Simulation summary

hafnium dibromide (HfBr$_{2}$) (space group Fm-3m, cubic) was studied in PBEsol, where its mass per unit volume equals 8.092 g/cm3, its mean nearest-neighbour distance equals 2.825 Å, its lattice parameter a equals 6.524 Å and its mean bond length between the Br site and its 6 nearest neighbours equals 2.971 Å. Within r2SCAN, ScCrP (space group P4/nmm, tetragonal) is found to have a mass per unit volume of 4.53 g/cm3, a signed distance to the hull of all other phases (positive above) of 117 meV/atom, an E$_{coh}$ of 4.64 eV/atom and a total density of states (TDOS) at E$_{F}$ of 0.43 per eV per atom. Within r2SCAN, Ti$_{3}$Tc$_{3}$Ge$_{2}$Si (space group P-62m, hexagonal) is found to have a mass per unit volume of 7.73 g/cm3, a signed distance to the hull of all other phases (positive above) of -61 meV/atom, an E$_{coh}$ of 5.84 eV/atom and a total density of states (TDOS) at E$_{F}$ of 0.30 per eV per atom. Within rev-vdW-DF2, LiHCl2 (space group P63/mmc) is found to have a mass per unit volume of 1.70 g/cm3 and a signed distance to the hull of all other phases (positive above) of 205 meV/atom. Within r2SCAN, CoPt$_{2}$Cu (space group P4/mmm, tetragonal) is found to have a mass per unit volume of 15.75 g/cm3, an E$_{coh}$ of 5.15 eV/atom and a total density of states (TDOS) at E$_{F}$ of 0.45 per eV per atom. Within r2SCAN, Mn2NiAuSb2 (space group R3m) is found to have a mass per unit volume of 8.65 g/cm3, a signed distance to the hull of all other phases (positive above) of 15 meV/atom, an E$_{coh}$ of 3.56 eV/atom and a total density of states (TDOS) at E$_{F}$ of 0.19 per eV per atom. AlSi3As (space group Cc) was studied in PBE, where its mass per unit volume equals 2.80 g/cm3, its signed distance to the hull of all other phases (positive above) equals 188 meV/atom and its E$_{coh}$ equals 4.02 eV/atom. Within r2SCAN+rVV10, CBTSe (BaCu$_{2}$SnSe$_{4}$) (space group Ama2, orthorhombic) is found to have a mass per unit volume of 5.56 g/cm3, a signed distance to the hull of all other phases (positive above) of 4 meV/atom and an E$_{coh}$ of 3.97 eV/atom. Experiment gives BaCu2SnSe4 (Ama2) a density of 5.501 g/cm³ (orthorhombic, X-ray density). TlYTe$_{2}$ (space group R-3m, rhombohedral) was studied in r2SCAN+rVV10, where its mass per unit volume equals 6.65 g/cm3, its signed distance to the hull of all other phases (positive above) equals -54 meV/atom and its E$_{coh}$ equals 4.15 eV/atom. When it is measured, the density is 6.49 g/cm³ (α-NaFeO2 type, X-ray density). Within r2SCAN+rVV10, beryllium metaphosphate (BeP$_{2}$O$_{6}$) (space group I-42m, tetragonal) is found to have a mass per unit volume of 2.04 g/cm3, a signed distance to the hull of all other phases (positive above) of 32 meV/atom and an E$_{coh}$ of 5.63 eV/atom. CsIn$_{2}$AsS$_{2}$ (space group P-4m2, tetragonal) was studied in r2SCAN+rVV10, where its mass per unit volume equals 4.78 g/cm3, its signed distance to the hull of all other phases (positive above) equals 56 meV/atom and its E$_{coh}$ equals 3.42 eV/atom. Ba$_{2}$Hg$_{3}$O$_{4}$I$_{2}$ (space group C2/m, monoclinic) was studied in LDA, where its mass per unit volume equals 7.83 g/cm3.